Computed values

| compound | space group | theory | result |
|---|---|---|---|
| rhombohedral LiPbP | R3̄m, No. 166 | r²SCAN+rVV10 | principal EFG component Vzz at the P site -2.23 ×10²¹ V/m²; ηQ(P) 0.00 |
| hexagonal Ta₂V₂AuC₃ | P6₃/mmc, No. 194 | r²SCAN | principal EFG component Vzz at the V site 1.25 ×10²¹ V/m²; ηQ(V) 0.20 |
| tetragonal BaZnBiAs | I4/mmm, No. 139 | r²SCAN+rVV10 | principal EFG component Vzz at the As site -4.49 ×10²¹ V/m²; ηQ(As) 0.00; magnitude of the As quadrupole coupling constant 33.7 MHz; highest zero-field quadrupole resonance frequency of the As nuclei 16.9 MHz |
| cubic Sr₂NiAsO₆ | Fm3̄m, No. 225 | r²SCAN+U | principal EFG component Vzz at the Sr site 0.00 ×10²¹ V/m²; principal EFG component Vzz at the Ni site 0.00 ×10²¹ V/m²; principal EFG component Vzz at the As site 0.00 ×10²¹ V/m²; principal EFG component Vzz at the O site 9.69 ×10²¹ V/m²; ηQ(O) 0.00; magnitude of the O quadrupole coupling constant 6.00 MHz |
| triclinic C₂₀H₁₀N₄O₂ | P1̄, No. 2 | r²SCAN+rVV10 | principal EFG component Vzz at the O site -13.6 ×10²¹ V/m²; ηQ(O) 0.45; magnitude of the O quadrupole coupling constant 8.41 MHz; highest zero-field quadrupole resonance frequency of the O nuclei 2.43 MHz |
| tetragonal Ba₄SbP | P4/mmm, No. 123 | r²SCAN+rVV10 | principal EFG component Vzz at the Ba site -1.45 ×10²¹ V/m²; ηQ(Ba) 0.72; magnitude of the Ba quadrupole coupling constant 8.26 MHz; highest zero-field quadrupole resonance frequency of the Ba nuclei 4.47 MHz; principal EFG component Vzz at the Sb site -0.68 ×10²¹ V/m²; ηQ(Sb) 0.00 |
| Y3PdAg2In3 | P-62m | r²SCAN | principal EFG component Vzz at the Y site -1.87 ×10²¹ V/m²; ηQ(Y) 0.21; principal EFG component Vzz at the Pd site 4.56 ×10²¹ V/m²; ηQ(Pd) 0.00; magnitude of the Pd quadrupole coupling constant 72.8 MHz; highest zero-field quadrupole resonance frequency of the Pd nuclei 21.8 MHz |
| cubic Mg₃InN | Pm3̄m, No. 221 | r²SCAN | principal EFG component Vzz at the Mg site -3.28 ×10²¹ V/m²; ηQ(Mg) 0.00; magnitude of the Mg quadrupole coupling constant 15.8 MHz; highest zero-field quadrupole resonance frequency of the Mg nuclei 4.73 MHz; principal EFG component Vzz at the In site 0.00 ×10²¹ V/m²; principal EFG component Vzz at the N site 0.00 ×10²¹ V/m² |
| hexagonal RbNaIn₄ | P6/mmm, No. 191 | r²SCAN | principal EFG component Vzz at the Rb site -1.44 ×10²¹ V/m²; ηQ(Rb) 0.00; magnitude of the Rb quadrupole coupling constant 4.64 MHz; highest zero-field quadrupole resonance frequency of the Rb nuclei 2.32 MHz; principal EFG component Vzz at the Na site 0.28 ×10²¹ V/m²; ηQ(Na) 0.00 |
| tetragonal Hf₃Co₂Zn | P4/mmm, No. 123 | r²SCAN | principal EFG component Vzz at the Co site -0.55 ×10²¹ V/m²; ηQ(Co) 0.00; magnitude of the Co quadrupole coupling constant 5.55 MHz; highest zero-field quadrupole resonance frequency of the Co nuclei 1.19 MHz; principal EFG component Vzz at the Zn site 0.85 ×10²¹ V/m²; ηQ(Zn) 0.00 |
| Pb2MoO3F4 | Cc | r²SCAN | principal EFG component Vzz at the Mo site 5.87 ×10²¹ V/m²; ηQ(Mo) 0.12; magnitude of the Mo quadrupole coupling constant 3.12 MHz; highest zero-field quadrupole resonance frequency of the Mo nuclei 0.934 MHz |
| agricolaite (K₄UO₂(CO₃)₃) | - | r²SCAN | principal EFG component Vzz at the U site 97.2 ×10²¹ V/m²; ηQ(U) 0.05 |
| tetragonal Mg₂MoRh₅B₂ | P4/mbm, No. 127 | r²SCAN | principal EFG component Vzz at the Mg site -0.22 ×10²¹ V/m²; ηQ(Mg) 0.11; magnitude of the Mg quadrupole coupling constant 1.05 MHz; highest zero-field quadrupole resonance frequency of the Mg nuclei 0.315 MHz; principal EFG component Vzz at the Mo site -10.2 ×10²¹ V/m²; ηQ(Mo) 0.00 |
| triclinic MoGaAl | P1̄, No. 2 | r²SCAN | principal EFG component Vzz at the Mo site 3.89 ×10²¹ V/m²; ηQ(Mo) 0.99; magnitude of the Mo quadrupole coupling constant 2.07 MHz; highest zero-field quadrupole resonance frequency of the Mo nuclei 0.549 MHz; principal EFG component Vzz at the Ga site 5.98 ×10²¹ V/m²; ηQ(Ga) 0.89 |
| orthorhombic BaNiSi | Pnma, No. 62 | r²SCAN | principal EFG component Vzz at the Ba site -8.60 ×10²¹ V/m²; ηQ(Ba) 0.89; magnitude of the Ba quadrupole coupling constant 49.1 MHz; highest zero-field quadrupole resonance frequency of the Ba nuclei 27.6 MHz; principal EFG component Vzz at the Ni site -3.16 ×10²¹ V/m²; ηQ(Ni) 0.50 |
| tetragonal Na₂GaBSe₄ | I4̄, No. 82 | r²SCAN | principal EFG component Vzz at the Ga site 3.49 ×10²¹ V/m²; ηQ(Ga) 0.00; magnitude of the Ga quadrupole coupling constant 14.4 MHz; highest zero-field quadrupole resonance frequency of the Ga nuclei 7.21 MHz; principal EFG component Vzz at the B site 0.20 ×10²¹ V/m²; ηQ(B) 0.00 |